r2SCAN run on Li2TcI6 (lithium technetium iodide) in P-31m finished: total spin moment = 0.00 μB per formula unit
r2SCAN run on Ba3Zn2Sc2P2O5 in I4/mmm finished: total spin moment = 0.00 μB per formula unit
HSE06 run on TlAlO2 (thallium aluminum oxide) in P213 finished: magnetic moment per formula unit = 0.00 μB
r2SCAN run on Mn4FeIr3H (manganese iron iridium hydride) in P4/mmm finished: net moment per formula unit = 2.29 μB
r2SCAN+U run on Ni6OF11 in Amm2 finished: magnetic moment = 5.00 μB per formula unit
AM05+SOC run on 1T-vanadium diselenide finished: net magnetic moment = 0.63 μB/formula unit
r2SCAN run on intermetallic MnPdAu4 in C2/m finished: total magnetic moment = 0.00 μB/formula unit
r2SCAN run on TaNb3C4 in Cmmm finished: net moment per formula unit = 0.00 μB
PBEsol run on Mn3NiCu2Al6 in P2/m (remark: another spin order may be lower) finished: total magnetic moment per formula unit = 6.33 μ_B
r2SCAN run on RuOs2B6 (ruthenium osmium boride) in Pmmn finished: net moment per formula unit = 0.00 μB
OFR2 run on intermetallic FePd3 in I4/mmm finished: total spin moment = 4.08 μB per formula unit
r2SCAN run on La3ScO6 in P21/c finished: magnetic moment = 0.00 μB/formula unit
LDA run on intermetallic CoCu in R-3m (remark: other calculations of this phase find no net moment) finished: total magnetic moment per formula unit = 1.39 μ_B
r2SCAN run on LaAlBr6 in P-1 finished: total magnetic moment = 0.00 μB/formula unit
HISS run on Ba2SnMnO6 (barium tin manganese oxide) in Fm-3m (remark: not the ground state) finished: total spin moment = 3.0 μB per formula unit
HSE06 run on MgCd3Se4 (magnesium cadmium selenide) in P-43m finished: net magnetic moment = 0.00 μB/formula unit
r2SCAN run on Na3VO4 in I-42m finished: net magnetic moment = 0.00 μB per formula unit
PBEsol run on intermetallic VRuMn2 in P4/mmm (remark: not the ground state) finished: total magnetic moment = 2.87 μB per formula unit
r2SCAN+rVV10 run on ZrSnW2N6 (zirconium tin tungsten nitride) in P21/c finished: total magnetic moment = 0.00 μB/formula unit
r2SCAN run on Sr4RuO6 (strontium ruthenium oxide) in R-3c finished: magnetic moment per formula unit = 0.00 μB
r2SCAN run on intermetallic Zr2Nb7Pb in P4/mmm finished: magnetic moment = 0.00 μB per formula unit
HSE06 run on intermetallic Sc3Co2Zn in P4/mmm (remark: other calculations of this phase find no net moment) finished: net magnetic moment = 0.78 μB per formula unit
r2SCAN+U+rVV10 run on LiTl2VCl5 (lithium thallium vanadium chloride) in Cmc21 finished: net moment per formula unit = 3.00 μB
r2SCAN run on ScMg2Al in P4/mmm finished: net moment = 0.00 μB/formula unit
r2SCAN+rVV10 run on (P3N3Br6)(Br2) in Cm finished: magnetic moment = 0.00 μB/formula unit
HSE06 run on Zn2BeTe3 in Cc finished: net magnetic moment = 0.00 μB per formula unit
r2SCAN+rVV10 run on Cs2PtAt6 in Fm-3m finished: total spin moment = 0.00 μB/formula unit
HSE06 run on Ca2YNbO6 (calcium yttrium niobium oxide) in P21/c finished: magnetic moment = 0.00 μB per formula unit
r2SCAN run on Cs2AgCuO4 (cesium silver copper oxide) in Amm2 finished: total magnetic moment = 0.00 μB per formula unit
PBE run on VNbO4 in Cmmm (remark: other calculations of this phase find no net moment) finished: total magnetic moment per formula unit = 1.82 μ_B
r2SCAN run on intermetallic Zr2MnGa in P4/mmm finished: magnetic moment = 0.00 μB per formula unit
LDA run on CoMn3Te4 (cobalt manganese telluride) in P-3m1 (remark: not the ground state) finished: total magnetization = 11.66 μB per formula unit